With r2SCAN, we obtain for the (100) ZnSi3C2N2 surface in P-4m2 (remark: may be polar) a surface energy γ of 2.82 J/m2.
With HSE06 + spin-orbit coupling, we obtain for Ba3Sn2 in P43212 an undoped Seebeck coefficient at 600 K of -232 μV/K and an undoped Seebeck coefficient at 900 K of -141 μV/K.
Calculations on IrSbS4 in C2/m (at 300 K) with r²SCAN+rVV10 yield a median group velocity of heat-carrying phonons along the direction of highest thermal conductivity of 2.6 km s⁻¹ and a κ-weighted median phonon lifetime for transport along the most conductive direction of 28 ps.
With r2SCAN, we obtain for Ag2Pt5Fe in I4/mmm a Re ε_r at 633 nm wavelength of -13 and an Im(ε) at 633 nm of 28.
With r2SCAN, we obtain for Al4Pt3IrLa2 in P-4m2 a SC gap of 0.41 meV, a relative variation of the superconducting energy gap Δ of 35 %, a London length λ_L of 65 nm, a coherence length ξ of 130 nm, an electronic heat capacity coefficient renormalised by electron-phonon coupling of 26 mJ/(K² mol of formula units) and a density of states at the Fermi level for both spins of 0.67 per eV per atom.
With r²SCAN with HSE06 band edges, we obtain for Si on the N site (SiN) in barium azide in P21/m (site 2e at 0.35 0.25 0.89, in equilibrium with the phases into which the crystal would decompose) a formation energy (charge +2, Fermi level at VBM) of 2.04 eV, a formation energy (charge 0, Fermi level at VBM) of 5.33 eV and a formation energy (charge -1, Fermi level at VBM) of 7.73 eV.
With r2SCAN, we obtain for InTaNi2 in P4/mmm a reflectance trough wavelength of 660 nm and a reflectivity at the dip wavelength of 42 %.
Calculations on zinc sulfide in P6222 with HSE06+D3 yield a calculated VBM–CBM gap of 2.89 eV. In experiments on ZnS (phase not stated), the band gap is 3.66 eV (300 K, direct).
With LDA, we obtain for VZn2Al in P4/mmm (remark: doubtful: it includes the strain energy of another functional's geometry) an E_f of -0.17 eV per atom.
Calculations on Cd on the Sc site (CdSc) (site 2 of 2) in GaInScN3 in P3m1 (1 in 6) with r²SCAN+D3(BJ) (remark: doubtful: it includes the strain energy of another functional's geometry) yield a substitution energy of 6.14 eV.
Calculations on In on the Cd site (InCd) in Zn2CdMg2Te5 in I-4m2 (in the growth that favours it most) with r²SCAN+rVV10 with HSE06 band edges yield a formation energy (charge +1, Fermi level at VBM) of -0.97 eV and a formation energy (charge -1, Fermi level at VBM) of 3.00 eV.
Calculations on Co2PO4Cl in C2/c with r²SCAN+U yield a N_V (300 K) of 1.4e+20 cm^-3, a splitting between the top valence band and the next same-spin band of 0.04 eV and an absolute energy difference between the majority- and minority-spin VBMs of 0.09 eV.